First-principles data

Y2ScCu2 in P4/mbm | DFT-r2SCAN | plasma energy ħω_p: 2.48 eV | root mean square (RMS) electron velocity on the Fermi surface: 2.40 ×10⁵ m/s | bulk resistivity × electron mean free path: 20.9 ×10⁻¹⁶ Ω m² | lowest Drude plasma frequency: 2.23 eV | ω_p,max: 2.92 eV | ρλ product along the best axis: 15.7 ×10⁻¹⁶ Ω m²
La2YCoIn in P4/mmm, #123 | DFT-r2SCAN | plasma energy ħω_p: 3.62 eV | root mean square (RMS) electron velocity on the Fermi surface: 4.04 ×10⁵ m/s | bulk resistivity × electron mean free path: 16.2 ×10⁻¹⁶ Ω m² | lowest Drude plasma frequency: 2.72 eV | ω_p,max: 4.00 eV | ρλ product along the best axis: 13.6 ×10⁻¹⁶ Ω m²
Ba2RhIrN2 in Pmmm, #47 | DFT-r2SCAN | plasma energy ħω_p: 4.87 eV | root mean square (RMS) electron velocity on the Fermi surface: 7.33 ×10⁵ m/s | bulk resistivity × electron mean free path: 16.0 ×10⁻¹⁶ Ω m² | lowest Drude plasma frequency: 1.28 eV | ω_p,max: 6.10 eV | ρλ product along the best axis: 11.1 ×10⁻¹⁶ Ω m²
BaPd2Ag10 in Fmmm, #69 | DFT-r2SCAN | plasma energy ħω_p: 4.79 eV | root mean square (RMS) electron velocity on the Fermi surface: 7.13 ×10⁵ m/s | bulk resistivity × electron mean free path: 16.2 ×10⁻¹⁶ Ω m² | lowest Drude plasma frequency: 4.53 eV | ω_p,max: 4.92 eV | ρλ product along the best axis: 14.9 ×10⁻¹⁶ Ω m²
K3Ce3PuSe8 in R-3m, #166 | r2SCAN+rVV10 | plasma energy ħω_p: 0.19 eV | root mean square (RMS) electron velocity on the Fermi surface: 0.17 ×10⁵ m/s | bulk resistivity × electron mean free path: 271 ×10⁻¹⁶ Ω m² | lowest Drude plasma frequency: 0.03 eV | ω_p,max: 0.23 eV | ρλ product along the best axis: 183 ×10⁻¹⁶ Ω m²
Sm2Pd2In in P4/mbm, #127 | DFT-r2SCAN | plasma energy ħω_p: 3.69 eV | root mean square (RMS) electron velocity on the Fermi surface: 4.62 ×10⁵ m/s | bulk resistivity × electron mean free path: 18.5 ×10⁻¹⁶ Ω m² | lowest Drude plasma frequency: 3.47 eV | ω_p,max: 4.11 eV | ρλ product along the best axis: 15.7 ×10⁻¹⁶ Ω m²
CsYInSe3 in P21/m, #11 | r2SCAN+rVV10 | plasma energy ħω_p: 0.84 eV | root mean square (RMS) electron velocity on the Fermi surface: 2.35 ×10⁵ m/s | bulk resistivity × electron mean free path: 174 ×10⁻¹⁶ Ω m² | lowest Drude plasma frequency: 0.22 eV | ω_p,max: 1.40 eV | ρλ product along the best axis: 65.5 ×10⁻¹⁶ Ω m²
Ba2AuS3 in Immm, #71 | r2SCAN+rVV10 | plasma energy ħω_p: 2.93 eV | root mean square (RMS) electron velocity on the Fermi surface: 11.2 ×10⁵ m/s | bulk resistivity × electron mean free path: 63.9 ×10⁻¹⁶ Ω m² | lowest Drude plasma frequency: 0.28 eV | ω_p,max: 5.06 eV | ρλ product along the best axis: 21.5 ×10⁻¹⁶ Ω m²
CaY2Pt in Cmcm, #63 | DFT-r2SCAN | plasma energy ħω_p: 2.11 eV | root mean square (RMS) electron velocity on the Fermi surface: 2.35 ×10⁵ m/s | bulk resistivity × electron mean free path: 27.6 ×10⁻¹⁶ Ω m² | lowest Drude plasma frequency: 1.82 eV | ω_p,max: 2.54 eV | ρλ product along the best axis: 19.6 ×10⁻¹⁶ Ω m²
Rh2MnPb in Fm-3m, #225 | DFT-r2SCAN | plasma energy ħω_p: 4.64 eV | root mean square (RMS) electron velocity on the Fermi surface: 6.39 ×10⁵ m/s | bulk resistivity × electron mean free path: 15.8 ×10⁻¹⁶ Ω m² | current spin polarisation P: 80 %
Y2Ni3Si in P63/mmc, #194 | DFT-r2SCAN | plasma energy ħω_p: 3.04 eV | root mean square (RMS) electron velocity on the Fermi surface: 3.26 ×10⁵ m/s | bulk resistivity × electron mean free path: 19.2 ×10⁻¹⁶ Ω m² | lowest Drude plasma frequency: 2.46 eV | ω_p,max: 3.95 eV | ρλ product along the best axis: 13.4 ×10⁻¹⁶ Ω m²
YPdGe in Imm2, #44 | DFT-r2SCAN | plasma energy ħω_p: 3.05 eV | root mean square (RMS) electron velocity on the Fermi surface: 4.34 ×10⁵ m/s | bulk resistivity × electron mean free path: 26.3 ×10⁻¹⁶ Ω m² | lowest Drude plasma frequency: 2.10 eV | ω_p,max: 4.00 eV | ρλ product along the best axis: 14.2 ×10⁻¹⁶ Ω m²
Fe2MnAl in I4mm, #107 | DFT-r2SCAN | plasma energy ħω_p: 2.34 eV | root mean square (RMS) electron velocity on the Fermi surface: 1.91 ×10⁵ m/s | bulk resistivity × electron mean free path: 18.6 ×10⁻¹⁶ Ω m² | lowest Drude plasma frequency: 1.63 eV | ω_p,max: 2.62 eV | ρλ product along the best axis: 14.5 ×10⁻¹⁶ Ω m²
La4Sn2Si in C2/m, #12 | DFT-r2SCAN | plasma energy ħω_p: 1.90 eV | root mean square (RMS) electron velocity on the Fermi surface: 3.19 ×10⁵ m/s | bulk resistivity × electron mean free path: 48.2 ×10⁻¹⁶ Ω m² | lowest Drude plasma frequency: 1.33 eV | ω_p,max: 2.45 eV | ρλ product along the best axis: 32.4 ×10⁻¹⁶ Ω m²
La6FeAs2 in P-62m, #189 | r2SCAN+rVV10 | plasma energy ħω_p: 1.78 eV | root mean square (RMS) electron velocity on the Fermi surface: 1.88 ×10⁵ m/s | bulk resistivity × electron mean free path: 31.4 ×10⁻¹⁶ Ω m² | lowest Drude plasma frequency: 1.66 eV | ω_p,max: 2.01 eV | ρλ product along the best axis: 24.8 ×10⁻¹⁶ Ω m²
NiAuZn in Cm, #8 | DFT-r2SCAN | plasma energy ħω_p: 5.67 eV | root mean square (RMS) electron velocity on the Fermi surface: 7.57 ×10⁵ m/s | bulk resistivity × electron mean free path: 11.9 ×10⁻¹⁶ Ω m² | lowest Drude plasma frequency: 4.06 eV | ω_p,max: 7.02 eV | ρλ product along the best axis: 7.92 ×10⁻¹⁶ Ω m²
Ca5MgNi4 in C2/m, #12 | DFT-r2SCAN | plasma energy ħω_p: 2.90 eV | root mean square (RMS) electron velocity on the Fermi surface: 3.41 ×10⁵ m/s | bulk resistivity × electron mean free path: 22.0 ×10⁻¹⁶ Ω m² | lowest Drude plasma frequency: 2.56 eV | ω_p,max: 3.21 eV | ρλ product along the best axis: 16.1 ×10⁻¹⁶ Ω m²
ZrRuAl in Pnma | DFT-r2SCAN | plasma energy ħω_p: 3.45 eV | root mean square (RMS) electron velocity on the Fermi surface: 3.60 ×10⁵ m/s | bulk resistivity × electron mean free path: 16.4 ×10⁻¹⁶ Ω m² | lowest Drude plasma frequency: 1.97 eV | ω_p,max: 4.57 eV | ρλ product along the best axis: 9.94 ×10⁻¹⁶ Ω m²
YScPdAg in F-43m | DFT-r2SCAN | plasma energy ħω_p: 5.52 eV | root mean square (RMS) electron velocity on the Fermi surface: 5.73 ×10⁵ m/s | bulk resistivity × electron mean free path: 9.60 ×10⁻¹⁶ Ω m²
Nb3AuGa in P213, #198 | DFT-r2SCAN | plasma energy ħω_p: 2.09 eV | root mean square (RMS) electron velocity on the Fermi surface: 2.81 ×10⁵ m/s | bulk resistivity × electron mean free path: 32.3 ×10⁻¹⁶ Ω m²
Ca6Ga2Al in Immm, #71 | DFT-r2SCAN | plasma energy ħω_p: 2.09 eV | root mean square (RMS) electron velocity on the Fermi surface: 2.63 ×10⁵ m/s | bulk resistivity × electron mean free path: 34.9 ×10⁻¹⁶ Ω m² | lowest Drude plasma frequency: 1.73 eV | ω_p,max: 2.66 eV | ρλ product along the best axis: 28.6 ×10⁻¹⁶ Ω m²
YPt2In in P21/m | DFT-r2SCAN | plasma energy ħω_p: 4.48 eV | root mean square (RMS) electron velocity on the Fermi surface: 5.94 ×10⁵ m/s | bulk resistivity × electron mean free path: 15.6 ×10⁻¹⁶ Ω m² | lowest Drude plasma frequency: 2.98 eV | ω_p,max: 6.11 eV | ρλ product along the best axis: 9.32 ×10⁻¹⁶ Ω m²
ScZn2In in Ama2, #40 | DFT-r2SCAN | plasma energy ħω_p: 4.66 eV | root mean square (RMS) electron velocity on the Fermi surface: 6.55 ×10⁵ m/s | bulk resistivity × electron mean free path: 15.6 ×10⁻¹⁶ Ω m² | lowest Drude plasma frequency: 3.87 eV | ω_p,max: 5.45 eV | ρλ product along the best axis: 12.5 ×10⁻¹⁶ Ω m²
PtIn4Ga in I41/amd, #141 | DFT-r2SCAN | plasma energy ħω_p: 6.02 eV | root mean square (RMS) electron velocity on the Fermi surface: 10.1 ×10⁵ m/s | bulk resistivity × electron mean free path: 14.6 ×10⁻¹⁶ Ω m²